r²SCAN+rVV10 predicts that tetragonal SnO (001) grown on cubic Mg3P2 (100) has a work of separation (WoS) of 0.30 J m⁻², a shortest distance across the interface of 2.85 Å and a dipole potential step across the interface of 0.34 eV.
r²SCAN predicts that Al2PdZr2 in P4/mbm has a cell volume per atom of 18 Å^3/atom.
r²SCAN predicts that Sr3Ni2As4 in C2/m has an average Bader charge of Sr of 1.40 e, an average Bader charge of Ni of -0.32 e and an average Bader charge of As of -0.89 e.
r²SCAN predicts that LaP3O9·3H2O in P-6 has a calculated bandgap of 5.8 eV.